First-principles data

ZnPt$_6$Ti$_5$ in Immm by r2SCAN meta-GGA -> largest magnetic moment from the spin density integrated over an atomic sphere 0.74 μ_B
Fe$_2$YLaGe$_4$ in Pm by r2SCAN meta-GGA -> largest magnetic moment from the spin density integrated over an atomic sphere 2.09 μ_B